BaMg2IrIn (P4/mmm) was studied in r2SCAN, where its total spin moment equals 0.22 μB/formula unit.

Within PBE+U, Mn₃AgO₆ (Cc) (remark: another spin order may be lower) is found to have a magnetic moment of 10.0 μB per formula unit.

Within r2SCAN, Cd₆Si₅Sb₁₂ (I-43m) is found to have a total magnetic moment per formula unit of 0.00 μB.

Within LDA, VWSSe₃ (P3m1) (remark: another spin order may be lower) is found to have a magnetic moment per formula unit of 0.65 μB.

Within HSE06, BaNd₂S₄ (Pnma) (remark: 4f moments left out) is found to have a M_tot per f.u. of 0.00 μB.

La₂CrO₆ (Ccce) was studied in r2SCAN, where its total magnetic moment equals 0.00 μB per formula unit.

EuBeSi2N4 (P-62c) was studied in r2SCAN (remark: the magnetic order is undecided), where its total spin moment equals 7.00 μB per formula unit.

Ag₂HgGeS₄ (Pc) was studied in r2SCAN+rVV10, where its total magnetic moment equals 0.00 μB per formula unit.

Rb₂ReF₆ (P-3m1) was studied in r2SCAN, where its total magnetic moment equals 0.00 μB/formula unit.

Within PBEsol, CoTiCl₆ (R-3) (remark: another spin order may be lower) is found to have a magnetic moment of 3.00 μB/formula unit.

Within r2SCAN, Zr2VMn3 (P63/mmc) (remark: the magnetic order is undecided) is found to have a magnetic moment per formula unit of 4.04 μB.

Within r2SCAN+U, Sr₂CuO₃ (Immm) is found to have a magnetic moment of 0.00 μB per formula unit.